DFT results

| compound | space group | method | result |
|---|---|---|---|
| Mg3VO4 | P2/c | r²SCAN+U | separation of the two highest valence bands in the VBM spin channel 0.00 eV |
| CrTi3V2(PO4)6 | R3 | r²SCAN+U | separation of the two highest valence bands in the VBM spin channel 0.60 eV; absolute energy difference between the majority- and minority-spin VBMs 0.25 eV |